DFT results

crystal  symmetry  functional  result
TlYS2  R-3m, rhombohedral  r²SCAN+rVV10  mean Tl Bader volume 29.3 Å^3; mean Y Bader volume 14.5 Å^3; mean S Bader volume 29.6 Å^3
BaLaNi2Ge4  Amm2  DFT (r2SCAN)  mean Ba Bader volume 24.1 Å^3; mean La Bader volume 22.2 Å^3; mean Ni Bader volume 15.2 Å^3; mean Ge Bader volume 21.8 Å^3
C8H7Cl2N3S  P-1  r²SCAN+rVV10  mean C Bader volume 9.7 Å^3; mean H Bader volume 5.0 Å^3; mean N Bader volume 14.2 Å^3; mean S Bader volume 30.3 Å^3; mean Cl Bader volume 30.6 Å^3
ScCo3B  Pm-3m, cubic  DFT (r2SCAN)  mean Sc Bader volume 9.9 Å^3; mean Co Bader volume 13.1 Å^3; mean B Bader volume 7.7 Å^3
BT2  C2/m, monoclinic  DFT (r2SCAN)  mean Ba Bader volume 21.8 Å^3; mean Ti Bader volume 7.1 Å^3; mean O Bader volume 13.2 Å^3
CoNiIr  Imm2, orthorhombic  DFT (r2SCAN)  mean Co Bader volume 10.0 Å^3; mean Ni Bader volume 10.2 Å^3; mean Ir Bader volume 16.1 Å^3
FrCe2Br8  P-1, triclinic  r²SCAN+U  mean Fr Bader volume 46.2 Å^3; mean Ce Bader volume 19.6 Å^3; mean Br Bader volume 39.9 Å^3
Fr6NiSi2O8  P-1  r²SCAN+U  mean Fr Bader volume 38.0 Å^3; mean Ni Bader volume 11.7 Å^3; mean Si Bader volume 3.0 Å^3; mean O Bader volume 17.8 Å^3